First-principles data

At the r2SCAN+U level, phosphorus at an interstitial site in Ba2Fe6O11 [Pnnm] (remark: with the framework broken) shows a binding energy Eb of one inserted P atom of -0.48 eV.